Simulation summary

Q: What does r2SCAN give for trigonal BaAlIrO₆ [P312]?
A: The energy of formation is -1.9 eV/atom.

Q: What does r2SCAN give for Li2B2S5 [Cmcm]?
A: The energy of formation is -0.8 eV/atom.